Simulation summary

compound, space group, case, functional, result
La2MgN2, #139, -, r²SCAN, elastic constant (C11) 167 GPa; elastic constant (C12) 64.4 GPa; elastic constant (C13) 60.8 GPa; elastic constant (C33) 127 GPa; elastic constant (C44) 66.9 GPa; elastic constant (C66) 60.9 GPa
Ta6NbRu2, #12, -, r²SCAN, field gradient Vzz (Nb) -1.54 ×10²¹ V/m²; field gradient's asymmetry (Nb) 0.27; quadrupole coupling size (Nb) 11.9 MHz; highest NQR line (Nb) 1.98 MHz; field gradient Vzz (Ru) 6.67 ×10²¹ V/m²; field gradient's asymmetry (Ru) 0.03
Ba5Hf4S13, #139, free holes, HSE06 + spin-orbit coupling, Seebeck coefficient at 900 K (doping 1e+18 per cm³) 744 μV/K; Seebeck coefficient at 900 K (doping 1e+19 per cm³) 553 μV/K; Seebeck coefficient at 900 K (doping 1e+20 per cm³) 354 μV/K; Seebeck coefficient at 900 K (doping 1e+21 per cm³) 155 μV/K
Cu2AlCrO4, #164, at 600 K, r²SCAN+U, lattice thermal conductivity (a) 20 W/(m K); lattice thermal conductivity (b) 20 W/(m K); lattice thermal conductivity (c) 26 W/(m K)